NiPdPt₂ (space group P4/mmm, tetragonal) | r2SCAN | lowest optical phonon at the zone centre (negative if imaginary) 80.47 cm⁻¹
Ag3Cd (space group Pm-3m), on the lattice of Ag3In | r2SCAN | lowest optical phonon at the zone centre (negative if imaginary) 93.79 cm⁻¹